First-principles data

With r2SCAN, we obtain for the (211) face of Ni$_{2}$CuSi (Fm-3m, No. 225) (spin polarization neglected) an electron work function of 4.7 eV. Calculations on SmAlGe (I4$_{1}$md, No. 109) with r²SCAN with spin–orbit coupling (remark: The undoped crystal's own electrons and holes change the coefficient by 10 μV/K or more up to 10²⁰ per cm³ at 300 K, up to 10²⁰ at 600 K and up to 10²¹ at 900 K, and the second set's often at heavier doping and lower temperature too. Those values, of which some even have their sign reversed, hang on the overlap, and on giving electrons and holes the same relaxation time. r2SCAN can close a real gap. In the DFT code and without spin-orbit coupling, HSE06 gives these bands no gap) yield an intrinsic a-axis conductivity normalised by the relaxation time τ at 300 K of 30 ×10¹⁸ per Ω m s, an intrinsic a-axis conductivity normalised by the relaxation time τ at 600 K of 44 ×10¹⁸ per Ω m s, an intrinsic a-axis conductivity normalised by the relaxation time τ at 900 K of 64 ×10¹⁸ per Ω m s, a conductivity-to-relaxation-time ratio (undoped, c direction, 300 K) of 14 ×10¹⁸ per Ω m s, a conductivity-to-relaxation-time ratio (undoped, c direction, 600 K) of 23 ×10¹⁸ per Ω m s and a conductivity-to-relaxation-time ratio (undoped, c direction, 900 K) of 38 ×10¹⁸ per Ω m s.